Computed values

Within r2SCAN, tetragonal MnCrYSi2 [I-4m2] is found to have a net magnetic moment μ of 0.06 Bohr magnetons per atom.
tetragonal Bi5Sn3Tb [P4/mmm] was studied in r2SCAN+rVV10 (remark: 4f moments left out), where its net magnetic moment μ equals 0.00 Bohr magnetons per atom.
Within HSE06, a (100)-oriented film of Pt2MnZr (approx. thickness 8 Å, Fe instead of the outermost Mn) is found to have a net magnetic moment μ of 1.00 Bohr magnetons per atom.
Within r2SCAN, Ni16CuSn3GePTeSe [I4mm] is found to have a net magnetic moment μ of 0.00 Bohr magnetons per atom.
Within r2SCAN, monoclinic Ir4Ru2Ni3 [C2/m] is found to have a net magnetic moment μ of 0.00 Bohr magnetons per atom.
cubic AlLiC [F-43m] was studied in r2SCAN, where its net magnetic moment μ equals 0.00 Bohr magnetons per atom.
Within r2SCAN+rVV10, triclinic FeC6O3SCl2 [P-1] is found to have a net magnetic moment μ of 0.00 Bohr magnetons per atom.
Within r2SCAN, orthorhombic CuY2NaSe4 [Cmcm] is found to have a net magnetic moment μ of 0.00 Bohr magnetons per atom.
Within r2SCAN, Ba12SrAu5 [Immm] is found to have a net magnetic moment μ of 0.06 Bohr magnetons per atom.
Within LAK, tetragonal Rh3Mn2Mg [P4/mmm] is found to have a net magnetic moment μ of 1.40 Bohr magnetons per atom.
Co2PdSn4 [R-3m] was studied in r2SCAN, where its net magnetic moment μ equals 0.00 Bohr magnetons per atom.
Ni2V2O7 [P21/c] was studied in r2SCAN+U, where its net magnetic moment μ equals 0.00 Bohr magnetons per atom.
Li2AgPuCl8 [P-1] was studied in r2SCAN+rVV10, where its net magnetic moment μ equals 0.00 Bohr magnetons per atom.
Within SCAN+rVV10, the (010) face of orthorhombic MnZrGe [Pnma] (5.6 Å thin film) is found to have a net magnetic moment μ of 0.92 Bohr magnetons per atom.
Within LDA, orthorhombic GeCu2O4 [Fddd] ((110) in-plane biaxial strain of +2%, no out-of-plane cell relaxation) is found to have a net magnetic moment μ of 0.00 Bohr magnetons per atom.
Within r2SCAN+rVV10, hexagonal BiAm3 [P6_3/mmc] is found to have a net magnetic moment μ of 5.57 Bohr magnetons per atom.